DFT results

When an indium monovacancy in tetragonal CuInSiS4 in I-4, #82 is calculated with r2SCAN with HSE06 band edges (remark: further charges may be stable), the (+1/−1) level relative to the valence band maximum is 0.88 eV, the (+1/−1) level's depth below the conduction band minimum is 1.84 eV, the (−2/−3) level relative to the valence band maximum is 1.55 eV and the (−2/−3) level's depth below the conduction band minimum is 1.17 eV. We ran DFT-HSE06 on a bromine dopant on a sulfur site in orthorhombic NdPS in Pnma, #62 (site 4c at 0.48 0.25 0.69) (remark: 4f levels left out) and found that its (+1/0) level relative to the valence band maximum is 0.75 eV and its (+1/0) level's depth below the conduction band minimum is 0.02 eV. We ran DFT-HSE06 on a nitrogen dopant on an oxygen site in beta-Sr2SiO4 (site 4e at 0.29 0.0 0.57) and found that its (0/−1) level relative to the valence band maximum is 2.97 eV and its (0/−1) level's depth below the conduction band minimum is 3.37 eV. We ran DFT-r2SCAN on a silicon dopant on a gallium site paired with a zinc dopant on a gallium site in β-Ga2O3 in C2/m, #12 and found that its (+1/0) level relative to the valence band maximum is 0.08 eV. We ran DD-RSH-CAM on an aluminum dopant on a zirconium site in rhombohedral Hf3ZrS8 in R-3m, #166 and found that its (+1/−1) level relative to the valence band maximum is 0.49 eV and its (+1/−1) level's depth below the conduction band minimum is 1.45 eV. We ran r2SCAN+rVV10 with HSE06 band edges on a magnesium dopant on an indium site in orthorhombic SrIn2S4 in Fddd, #70 (site 32h at 0.09 0 0.95) (remark: further charges may be stable) and found that its (0/−1) level relative to the valence band maximum is 0.75 eV and its (0/−1) level's depth below the conduction band minimum is 2.47 eV. We ran DFT-r2SCAN on an aluminum dopant on a hafnium site paired with a nitrogen dopant on an oxygen site in monoclinic HfO2 in P21/c, #14 and found that its (+3/+2) level relative to the valence band maximum is 0.74 eV and its (+2/−2) level relative to the valence band maximum is 1.57 eV. We ran DFT-HSE06 on C on N's site in Ba3P6O6N8 in P-3 (site 2d at 1/3 2/3 0.57) (remark: further charges may be stable) and found that its (0/−1) level relative to the valence band maximum is 1.26 eV and its (0/−1) level's depth below the conduction band minimum is 4.77 eV.